First-principles data

Na2RhNpSe4 (space group P2/m, #10) was studied in r²SCAN, where its energy of formation equals -1.23 eV/atom.
V on Zn's site in ZnO (space group P63mc) (site 2b at 1/3 2/3 0.83) was studied in r2SCAN with HSE06 band edges (remark: further charges may be stable), where its unpaired electrons (charge +3) equals 0.00, its unpaired electrons (charge +2) equals 1 and its unpaired electrons (charge +1) equals 2.
Within r2SCAN+U shifted to the HSE06 gap, CoSn(PO4)2 (space group P21/m) is found to have a refractive index at long wavelengths of 1.73, an electronic permittivity of 2.98, a refractive index at 589 nm of 1.75, a birefringence at long wavelengths of 0.018, a birefringence at 589 nm of 0.018 and a Abbe number of 50.
Within r²SCAN, LaZn2GaAl (space group Imm2, #44) is found to have an elastic constant (C44) of 68.4 GPa, an elastic constant (C55) of 69.2 GPa and an elastic constant (C66) of 54.0 GPa.